[r2SCAN meta-GGA] TiMn3Co4 [Im-3m]: magnetic moment on the titanium atom = -0.79 Bohr magnetons, magnetic moment on the manganese atom = 3.18 Bohr magnetons, magnetic moment on the cobalt atom = 1.33 Bohr magnetons
[r²SCAN+U] SrPuBr6 [R-3]: magnetic moment on the plutonium atom = 4.05 Bohr magnetons, magnetic moment on the bromine atom = -0.04 Bohr magnetons
[r²SCAN+rVV10] Fr2NpS3 [C2/c]: magnetic moment on the neptunium atom = 2.81 Bohr magnetons
[r2SCAN meta-GGA] Cs2ReO2F4 [C2/m]: magnetic moment on the rhenium atom = 0.43 Bohr magnetons, magnetic moment on the oxygen atom = -0.04 Bohr magnetons, magnetic moment on the fluorine atom = 0.05 Bohr magnetons